First-principles data

We ran r2SCAN, quasi-harmonic to first order on the sodium strontium lead oxide Na2Sr2PbO5 (P-1) and found that its r2SCAN-calculated average linear thermal expansivity at T = 300 K is 14.9 ppm/K, its linear thermal expansivity α averaged from 300 K to 1000 K using the r2SCAN meta-GGA is 16.2 ppm/K, its Grüneisen γ (300 K, r²SCAN) is 1.40 and its constant-volume thermal pressure coefficient at 300 K from the r2SCAN functional is 3.39 MPa/K.

When B1 NbC is calculated with r2SCAN+rVV10, quasi-harmonic to first order, the r2SCAN-calculated average linear thermal expansivity at T = 300 K is 6.1 ppm/K, the linear thermal expansivity α averaged from 300 K to 1000 K using the r2SCAN meta-GGA is 7.3 ppm/K, the Grüneisen γ (300 K, r²SCAN) is 2.05 and the constant-volume thermal pressure coefficient at 300 K from the r2SCAN functional is 5.70 MPa/K. Measurements on it find a linear thermal expansion coefficient of 6.84 10⁻⁶/K (face-centred cubic).

We ran r2SCAN, quasi-harmonic to first order on inverse Heusler CoFe2Si (F-43m) and found that its r2SCAN-calculated average linear thermal expansivity at T = 300 K is 10.9 ppm/K, its linear thermal expansivity α averaged from 300 K to 1000 K using the r2SCAN meta-GGA is 12.4 ppm/K, its Grüneisen γ (300 K, r²SCAN) is 2.01 and its constant-volume thermal pressure coefficient at 300 K from the r2SCAN functional is 6.84 MPa/K.

When the molybdenum beryllium carbide Mo6Be2C7 (R-3m) is calculated with r2SCAN, quasi-harmonic to first order, the r2SCAN-calculated average linear thermal expansivity at T = 300 K is 4.4 ppm/K, the linear thermal expansivity α averaged from 300 K to 1000 K using the r2SCAN meta-GGA is 6.0 ppm/K, the Grüneisen γ (300 K, r²SCAN) is 1.52, the constant-volume thermal pressure coefficient at 300 K from the r2SCAN functional is 4.26 MPa/K, the αa (300 K, r2SCAN) is 4.6 ppm/K and the αb (300 K, r2SCAN) is 4.6 ppm/K.

When the rubidium niobium tungsten oxide RbNbWO6 (P4_1) is calculated with r2SCAN, quasi-harmonic to first order, the r2SCAN-calculated average linear thermal expansivity at T = 300 K is 1.7 ppm/K, the Grüneisen γ (300 K, r²SCAN) is 0.22, the constant-volume thermal pressure coefficient at 300 K from the r2SCAN functional is 0.45 MPa/K, the αa (300 K, r2SCAN) is 13.8 ppm/K, the αb (300 K, r2SCAN) is 13.8 ppm/K and the αc (300 K, r²SCAN) is -22.4 ppm/K.

We ran r2SCAN, quasi-harmonic to first order on orthorhombic MnHoO3 and found that its r2SCAN-calculated average linear thermal expansivity at T = 300 K is 8.5 ppm/K, its linear thermal expansivity α averaged from 300 K to 1000 K using the r2SCAN meta-GGA is 9.6 ppm/K, its Grüneisen γ (300 K, r²SCAN) is 1.50 and its constant-volume thermal pressure coefficient at 300 K from the r2SCAN functional is 4.38 MPa/K.

When Na2Pd4TlIn intermetallic (P4/mmm) is calculated with r2SCAN, quasi-harmonic to first order, the r2SCAN-calculated average linear thermal expansivity at T = 300 K is 20.6 ppm/K, the Grüneisen γ (300 K, r²SCAN) is 2.37 and the constant-volume thermal pressure coefficient at 300 K from the r2SCAN functional is 5.44 MPa/K.

When K4OBr2 (I4/mmm) is calculated with r2SCAN, quasi-harmonic to first order, the r2SCAN-calculated average linear thermal expansivity at T = 300 K is 38.0 ppm/K, the Grüneisen γ (300 K, r²SCAN) is 1.58 and the constant-volume thermal pressure coefficient at 300 K from the r2SCAN functional is 1.99 MPa/K.

We ran r2SCAN, quasi-harmonic to first order on anti-Ruddlesden–Popper Ca4As2O (I4/mmm) and found that its r2SCAN-calculated average linear thermal expansivity at T = 300 K is 16.0 ppm/K, its linear thermal expansivity α averaged from 300 K to 1000 K using the r2SCAN meta-GGA is 16.8 ppm/K, its Grüneisen γ (300 K, r²SCAN) is 1.75 and its constant-volume thermal pressure coefficient at 300 K from the r2SCAN functional is 2.94 MPa/K.